compound, space group, theory, total spin mag. moment incl. SO coupling [μB per formula unit]
InAu₂Ba₈, C2/m, r2SCAN, 0.21
LiNiPa2S5, Cmc21, r2SCAN, 1.18
TaAg₆F₁₂, R-3, r2SCAN, 0.96
SnPtTi₆, Pm-3, r2SCAN, 0.48
Cu3SnF8, C222, r2SCAN+U, 0.99
Ru₃Bi₃O₁₁, Pn-3, r2SCAN, 0.64
AuSrBa₄, P2₁/m, r2SCAN, 0.64
BiPtBa, P-6m2, r2SCAN+rVV10, 0.05